[r²SCAN+rVV10] amorphous Hf51Ti27Al22 oxide (remark: a learned potential made the glass): density (d) = 6.829 g/cm^3, E = 140.176 GPa, average cation coordination number = 5.801, average bond distance = 2.011 angstrom, energy of formation from the elements = -3.495 eV atom⁻¹
[DFT (r2SCAN)] copper molybdenum oxide Cu2MoO3 (P3, trigonal): theoretical density = 5.64 g/cm^3, E_hull (compound itself excluded from the hull) = 59 meV per atom, cohesion energy = 4.98 eV atom⁻¹, DOS at the Fermi level = 0.14 per eV per atom
[r²SCAN+rVV10] Be2Sn2As3P (C2, monoclinic): theoretical density = 4.96 g/cm^3, E_hull (compound itself excluded from the hull) = 2 meV per atom, cohesion energy = 3.69 eV atom⁻¹
[DFT (r2SCAN)] B12Co53Fe27Si8 metallic glass (remark: a learned potential made the glass): density (d) = 7.845 g/cm^3, ⟨CN⟩ = 12.325, average bond distance = 2.471 angstrom, energy of formation from the elements = -0.025 eV atom⁻¹
[DFT (r2SCAN)] silver ruthenium oxide AgRu3O12 (R3c, rhombohedral): theoretical density = 2.95 g/cm^3
[r²SCAN+rVV10] In27.8Ga8.6Zn4.5O59.1 glass (remark: a learned potential made the glass): density (d) = 6.517 g/cm^3, E = 107.877 GPa, average cation coordination number = 5.310, average bond distance = 2.100 angstrom, energy of formation from the elements = -1.805 eV atom⁻¹
[r²SCAN+rVV10] a-Al0.52Si0.31B0.17O1.655 (remark: a learned potential made the glass): density (d) = 2.629 g/cm^3, E = 96.066 GPa, average cation coordination number = 4.079, average bond distance = 1.696 angstrom, energy of formation from the elements = -2.987 eV atom⁻¹
[DFT (r2SCAN)] yttrium copper hafnium oxide Y2CuHfO6 (P2_1/c, monoclinic): theoretical density = 7.09 g/cm^3, E_hull (compound itself excluded from the hull) = 46 meV per atom, cohesion energy = 6.76 eV atom⁻¹
[r²SCAN+U] mercury scandium chromium fluoride HgSc5Cr5F30 (P1, triclinic): theoretical density = 3.46 g/cm^3, E_hull (compound itself excluded from the hull) = 17 meV per atom
[DFT (r2SCAN)] Ti6IrGa (Pm-3): theoretical density = 7.14 g/cm^3, E_hull (compound itself excluded from the hull) = 9 meV per atom, cohesion energy = 5.23 eV atom⁻¹, DOS at the Fermi level = 0.65 per eV per atom
[DFT (r2SCAN)] Sc-Ni compound ScNi (Pm-3m, cubic): theoretical density = 5.51 g/cm^3, E_hull (compound itself excluded from the hull) = -50 meV per atom, DOS at the Fermi level = 0.65 per eV per atom
[r²SCAN+D4] Sb10Te3 (R-3m, rhombohedral): theoretical density = 6.46 g/cm^3, DOS at the Fermi level = 0.07 per eV per atom
[DFT (r2SCAN)] ScAsS (P-3m1, trigonal): theoretical density = 3.71 g/cm^3, E_hull (compound itself excluded from the hull) = 427 meV per atom, cohesion energy = 4.43 eV atom⁻¹, DOS at the Fermi level = 0.65 per eV per atom
[r²SCAN+U] lanthanum zinc oxide La6Zn4O13 (P1, triclinic): theoretical density = 6.68 g/cm^3
[DFT (r2SCAN)] Ta3NbN4O4 (P1, triclinic): theoretical density = 9.794 g/cm^3, mean nearest-neighbour (NN) spacing = 2.019 angstrom, cell length a = 4.974 angstrom, lattice constant b = 5.037 angstrom, c = 5.188 angstrom, average distance from Ta to its 7 nearest neighbors = 2.091 angstrom
[r²SCAN+U] Li4Ni3Ti3Nb2O16 (Cm, monoclinic): theoretical density = 4.49 g/cm^3, E_hull (compound itself excluded from the hull) = 19 meV per atom